Simulation summary

DFT (LDA) gives a 2D sheet of SnAsSe3 a density of electronic states g(E) within roughly 0.2 eV on either side of the Fermi level of 0.532 states/eV per atom. DFT (r2SCAN) gives orthorhombic LaTiTaO6 (Pna21) a me* (DOS) of 3.2 m_0, an effective DOS Nc (T = 300 K) of 1.4e+20 per cm³, an energy separation to the next conduction band of 0.00 eV, a mh* of 3.8 m_0, an effective hole mass for density of states calculations of 6.8 m_0 and a Nv at 300 K of 4.5e+20 per cm³. r²SCAN+rVV10 gives bilayer Nb2Se (remark: this method failed a lab check: work of separation) a work of separation W_sep of 0.541 J/m^2. r²SCAN+SOC gives β-MoSi2 (remark: The undoped crystal's own electrons and holes change the coefficient by 10 μV/K or more up to 10¹⁹ per cm³ at 300 K, up to 10²⁰ at 600 K and up to 10²⁰ at 900 K, and the second set's often at heavier doping and lower temperature too. Those values hang on the gap, and on giving electrons and holes the same relaxation time. HSE06 gives these bands a gap of 0.54 eV) a Seebeck coefficient at zero doping and T = 300 K of -20 μV/K, a Seebeck coefficient at zero doping and T = 600 K of 2 μV/K and a Seebeck coefficient at zero doping and T = 900 K of 31 μV/K. hybrid DFT (HSE06) gives tetragonal Na2PaCl6 (P42/mnm) a computed energy gap of 3.46 eV. DFT (r2SCAN) predicts that the tetragonal Cd3SnSe4(100) surface (I-42m) (6.2-Å-thick slab) has a CBM depth below vacuum of 4.95 eV. r²SCAN+rVV10 gives a film of Cd(0001) on CrB-type VB(101) a W_sep of 1.81 J/m^2, a work of adhesion (lesser of the work of separation and twice the metal surface energy) of 0.92 J/m^2, a contact angle of 0 deg and an equilibrium interfacial distance d0 of 2.08 angstrom. DFT (r2SCAN) predicts that orthorhombic Rh5Pt (Amm2) has an unscreened plasma frequency of 6.80 eV, an RMS Fermi velocity of 3.87 ×10⁵ m/s, a λ × ρ0 of 4.56 ×10⁻¹⁶ Ω m², a minimum unscreened plasma frequency of 6.23 eV, a maximum plasma frequency of 7.15 eV and a ρλ along the most favorable axis of 3.85 ×10⁻¹⁶ Ω m². DFT (r2SCAN) gives Sc6Si (C2/m) an atomic volume of 23.2 A^3/atom. M05-2X predicts that monoclinic LiCdInSe3 (Cm) ((001) biaxial strain, ε∥ = +2.4%, ε⊥ = 0) has a computed energy gap of 4.20 eV. SG4 predicts that tetragonal Ti2Pt2NiCuAl2 (P-4m2) has a density of electronic states g(E) within roughly 0.2 eV on either side of the Fermi level of 0.636 states/eV per atom. rVV10 predicts that TeAsCl (P63mc) (remark: without LO-TO splitting) has a maximum zone-center phonon frequency (no LO-TO splitting) of 245 1/cm. DFT (PBEsol) gives orthorhombic Mg3Pt3Cu2 (Immm) a ΔEf of -0.54 eV atom⁻¹. hybrid DFT (HSE06) gives PrPaC2 (R-3m) an atomic volume of 17.8 A^3/atom. DFT (r2SCAN) gives orthorhombic Ca2In3Sn3 (Pmmm) a Vzz(Ca) of 0.52 ×10²¹ V/m², an EFG asymmetry parameter η at the Ca site of 0.12, a magnitude of the Ca quadrupole coupling constant of 0.509 MHz and a highest Ca NQR frequency of 0.109 MHz. DFT (r2SCAN) predicts that Sn-119 Moessbauer spectrometry of orthorhombic Ba3Zn2Sn7 (Cmmm) has a mean isomer shift δ with respect to CaSnO3 or SnO2 of 2.38 mm/s.